| Formula | Symmetry | Case | Method | Surface energy σ [J m-2] |
|---|---|---|---|---|
| AlGa$_3$P$_2$Sb$_2$ | R3m | (11$\bar{2}$0) surface plane, slab thickness = 4.1 Å | SevenNet-0 (machine-learned potential) | 0.35 |